DFT results

Task: estimate the r2SCAN+U result for potassium chromium tin oxide (KCrSnO4) (space group #6).
Answer: volume per atom 15 Å³/atom

Q: What does DFT (r2SCAN) give for neodymium metaborate (space group #15)?
A: The effective hole mass mh along the reciprocal axis a* is 1.2 m₀, the hole effective mass along c is 4.4 m₀ and the mh* along b is 6.2 m₀.

Task: estimate the r2SCAN shifted to the HSE06 gap result for barium strontium oxide (Ba3SrO4) (space group #65).
Answer: direct absorption edge (α = 1 μm⁻¹) 3.71 eV, computed onset–gap separation (E_onset − E_gap) 0.32 eV, direct absorption edge (α = 10 μm⁻¹) 4.91 eV, direct-transition absorption coefficient α(589 nm) 0.00 per μm and ideal solar cell efficiency for a 0.5 μm thick absorber with direct absorption only 0.7 %

Task: estimate the DFT (r2SCAN) result for calcium lanthanum carbide (CaLaC) (space group #12) (remark: metallic, and in good metals electrons carry most of the heat).
Answer: ΘD 181 K and minimum lattice thermal conductivity κ_min 0.38 W m-1 K-1

Q: What does DFT (r2SCAN) give for AlPS3Se (space group #1) (biaxially strained by -0.8% in the (001) plane)?
A: The E_strained − E_unstrained is 0.212 meV/atom and the mean in-plane normal stress in the tension-positive convention is -0.176 GPa.

Q: What does DFT (r2SCAN) give for the Y-Au-Ga compound Y3Au4Ga7 (space group #12)?
A: The volume per atom is 19 Å³/atom.

Task: estimate the r2SCAN+rVV10 shifted to the HSE06 gap result for C10H8N6 (space group P21/c).
Answer: long-wavelength refractive index 1.80, high-frequency dielectric constant ε∞ 3.25, index of refraction n for 589 nm light 1.86, Δn (long-wavelength limit) 0.125, optical anisotropy Δn (589 nm) 0.137 and Abbe number 19

Task: estimate the DFT (r2SCAN) result for La2GeO2S3 (space group #62).
Answer: Ge–S nearest-neighbor distance 2.17 Å and La–O nearest-neighbor distance 2.40 Å

Q: What does r2SCAN with HSE06 band edges give for a F substitutional on O (FO) in AlAgGe2O6 (space group #15) (Wyckoff site 8f, x = 0.12, y = 0.11, z = 0.69)?
A: The (-1/+1) defect level above the top of the valence band is 2.31 eV and the (-1/+1) defect level below the bottom of the conduction band is 0.93 eV.

Q: What does DD-r2SCANH give for Ti8O13 (space group R-3)?
A: The computed bandgap energy is 0.3 eV.

Q: What does Boltzmann equation in r2SCAN, with Li's mass set to 137 give for TaLiTeO6 (space group #146) (temperature: 300, mass of: Li, mass: 137.0)?
A: The κl,avg (300 K, BTE, r2SCAN, mass of one element modified) is 5.98 W m-1 K-1, the r2SCAN Boltzmann-transport lattice thermal conductivity κl along the best-conducting direction at 300 K after mass substitution on one element is 7.02 W m-1 K-1, the lattice thermal conductivity along the least conductive direction at 300 K (BTE, r2SCAN, one element's atomic mass modified) is 5.46 W m-1 K-1, the r2SCAN-BTE phonon thermal conductivity anisotropy factor (highest/lowest direction) at 300 K after changing the atomic mass of one element is 1.28, the isotopically pure average lattice thermal conductivity at 300 K (r2SCAN, BTE, one element's mass changed) is 6.11 W m-1 K-1 and the mean fractional linewidth ⟨Γ/ω⟩ at T = 300 K from the phonon BTE (r2SCAN, one element assigned a different mass) is 1.72 %.

Task: estimate the r2SCAN+rVV10 result for potassium magnesium thorium telluride (K2MgThTe4) (space group #10).
Answer: ⟨q_Bader⟩(K) 0.79 e, ⟨q_Bader⟩(Mg) 1.65 e, ⟨q_Bader⟩(Th) 2.08 e and ⟨q_Bader⟩(Te) -1.33 e

Q: What does DFT (r2SCAN) give for HfTi3N4 (space group Pm-3m)?
A: The bare Drude plasma energy is 7.64 eV, the position of the lowest plasmon resonance is 2.77 eV, the width of the transparency window above the plasmon is 0.00 eV, the plasmonic figure of merit −ε′/ε″ at 633 nm is 4.4, the total solar absorptance of an opaque surface is 22 % and the visible light transmission (VLT) through a 10 nm film is 73 %.

Q: What does DFT (r2SCAN) give for ScFeCoP2 (space group I-4m2)?
A: The Sc 3d orbital occupancy per atom is 2.0, the scandium 3d band centre (filled states only, Fermi level at zero) is -2.99 eV, the Fe 3d orbital occupancy per atom is 7.1, the iron 3d band centre (filled states only, Fermi level at zero) is -2.28 eV, the Co 3d orbital occupancy per atom is 8.0 and the cobalt 3d band centre (filled states only, Fermi level at zero) is -2.62 eV.

Task: estimate the DFT (r2SCAN) result for Na5PS4F2 (space group #38).
Answer: Vzz(P) 0.71 ×10²¹ V/m², phosphorus electric field gradient (EFG) asymmetry parameter 0.25, Vzz(F) 1.13 ×10²¹ V/m² and fluorine electric field gradient (EFG) asymmetry parameter 0.61

Q: What does DFT (r2SCAN) give for Ba3NpTi2O9 (space group P-3m1)?
A: The convex hull distance ΔE_hull is 19 meV/atom, the atomisation energy per atom is 6.43 eV/atom, the calculated density is 6.97 g/cm3 and the E_form (SOC) is -3.393 eV/atom.

Q: What does r2SCAN+U give for indium chromium oxide (InCrO3) (space group #148) (600 K)?
A: The cubic-to-harmonic force ratio in percent at classical thermal displacements is 20, the four-phonon percentage of the total scattering rate of heat-carrying phonons is 7 and the percent of lattice heat conduction due to interband phonon tunneling is 5.

Q: What does hybrid DFT (HSE06) give for CdSnSeTe (space group #186)?
A: The computed bandgap energy is 0.8 eV.

Task: estimate the DFT (r2SCAN) result for the Nb-Mo-Zn compound Nb2MoZn (space group #123) (-1.5% [110] uniaxial strain).
Answer: wavenumber of the lowest-lying optical phonon at the Brillouin zone centre (negative if imaginary) 135.0 cm⁻¹

Q: What does PBEsol with spin–orbit coupling give for the Ta-Ru compound TaRu3 (space group #139)?
A: The λep is 0.67, the relative contribution of the three lowest phonon branches to λ is 16 %, the superconducting critical temperature Tc is 4.5 K, the anisotropic Tc is 4.9 K, the critical temperature Tc estimated with McMillan's equation is 4.8 K and the Tc (Allen-Dynes) is 4.9 K.

Task: estimate the r2SCAN+U+rVV10 result for nickel tantalum fluoride (NiTa2F12) (space group #2).
Answer: convex hull distance ΔE_hull 0.0 meV/atom, calculated density 5.55 g/cm3 and E_form (SOC) -3.255 eV/atom

Q: What does DFT-PBEsol give for the W-Cu-Al compound WCuAl (space group #74)?
A: The Hill shear modulus is 132.4 GPa, the VRH Young's modulus is 330.3 GPa, the ν_VRH is 0.247, the polycrystalline longitudinal elastic wave velocity vl is 5.861 km/s, the transverse sound velocity vt of the polycrystalline aggregate is 3.395 km/s and the Debye temperature (elastic) is 474.4 K.

Task: estimate the r2SCAN+rVV10 result for La5GeBi4 (space group I4/m).
Answer: La 5d PDOS at EF (states/eV/La atom) 0.30, La 4f PDOS at EF (states/eV/La atom) 0.10, Ge 4s PDOS at EF (states/eV/Ge atom) 0.003, Ge 4p PDOS at EF (states/eV/Ge atom) 1.61, Bi 6s PDOS at EF (states/eV/Bi atom) 0.003 and Bi 6p PDOS at EF (states/eV/Bi atom) 0.44

Q: What does r2SCAN+rVV10 give for barium plutonium sulfide (Ba4PuS6) (space group #167)?
A: The average volume of barium atoms by Bader partitioning is 27.5 Å³, the average volume of plutonium atoms by Bader partitioning is 18.2 Å³ and the average volume of sulfur atoms by Bader partitioning is 32.6 Å³.

Task: estimate the DFT (r2SCAN) result for the Co-Ni-Pt compound Co4Ni7Pt (space group #2).
Answer: formation energy per atom 0.0 eV/atom

Task: estimate the DFT (r2SCAN) result for BaNb4O6 (space group P4/mmm).
Answer: bulk modulus B0 203 GPa

Task: estimate the PET-MAD-S 1.6 (machine-learned potential) result for the (100) surface of SrS3 (space group P-421m) (10.0 Å film).
Answer: γ_surf 0.4 J/m^2

Task: estimate the r2SCAN+U result for Sr2CoO2Cl2 (space group I4/mmm).
Answer: one-dimensional rms displacement of Sr atoms at 0 K 0.041 Å, one-dimensional rms displacement of Co atoms at 0 K 0.042 Å, one-dimensional rms displacement of O atoms at 0 K 0.059 Å and one-dimensional rms displacement of Cl atoms at 0 K 0.057 Å

Q: What does r2SCAN with spin–orbit coupling give for bismuth scandium telluride (BiScTe3) (space group #160) (remark: The undoped crystal's own electrons and holes change the coefficient by 10 μV/K or more up to 10¹⁹ per cm³ at 300 K, up to 10¹⁹ at 600 K and up to 10²⁰ at 900 K, and the second set's often at heavier doping and lower temperature too. Those values hang on the gap, and on giving electrons and holes the same relaxation time. r2SCAN usually makes a gap too narrow. HSE06 gives these bands a gap of 0.02 eV)?
A: The intrinsic thermopower at 300 K with a scattering rate proportional to the density of states is 32 μV/K and the intrinsic thermopower at 600 K with a scattering rate proportional to the density of states is 24 μV/K.

Q: What does DFT (r2SCAN) give for the Sr-Ca-Ag compound SrCa2Ag4 (space group #71)?
A: The optical dielectric constant (real part, 633 nm) is -10 and the imaginary permittivity ε″ at 633 nm is 9.9.

Q: What does r2SCAN with spin–orbit coupling give for cesium indium sulfide (CsIn7S9) (space group #59)?
A: The magnitude of the valence-band spin splitting is 0.00 meV, the α (VB spin splitting) is 0.00 eV Å, the conduction-electron spin splitting is 0.00 meV and the spin-splitting strength α in the conduction band is 0.00 eV Å.

Task: estimate the DFT (r2SCAN) result for the Rh-V-Al compound Rh2VAl (space group #139).
Answer: volume per atom 14 Å³/atom